Calculated properties

## Sc$_{2}$SnO (No. 166)
DFT (PBEsol) results
lowest optical phonon at the zone centre (negative if imaginary): 102.5 cm⁻¹
resistivity from phonons at 300 K (in the basal plane): 16.77 μΩ cm
resistivity from phonons at 300 K (along c): 68.26 μΩ cm
electron-phonon coupling constant λ: 0.501
electrons' mean free path at 300 K: 6.183 nm

## Rh$_{3}$AsP (No. 24), under biaxial strain of +0.8% in the (100) plane
DFT (r2SCAN) results
lowest optical phonon at the zone centre (negative if imaginary): -49.33 cm⁻¹

## Ta$_{2}$NbAu (No. 123)
DFT (r2SCAN) results
lowest optical phonon at the zone centre (negative if imaginary): 102.6 cm⁻¹

## Ca$_{2}$LaAgF$_{8}$ (No. 139)
DFT (r2SCAN) results
lowest optical phonon at the zone centre (negative if imaginary): 92.78 cm⁻¹
mean electronic relative permittivity: 2.415
long-wavelength refractive index (mean over directions): 1.554
birefringence (extraordinary less ordinary index): 0.002